r2SCAN+rVV10 run on glassy Sn8Se92 (remark: a learned potential made the glass) finished: cv (harmonic, 500 K) = 0.299 J g⁻¹ K⁻¹, cv (harmonic, 600 K) = 0.300 J g⁻¹ K⁻¹
DFT (r2SCAN) run on MgAg8In2 (C2/m) finished: In quadrupolar coupling constant CQ (absolute value) = 54.0 MHz, position of the highest-frequency peak in the indium NQR spectrum = 8.99 MHz
PET-OMat-S (machine-learned potential) run on Ga3Al2P3Sb2 (Imm2) finished: enthalpy of formation = -0.32 eV/atom
BLYP run on K2Mo3O10 (C2/c, #15) finished: enthalpy of formation = -2.23 eV/atom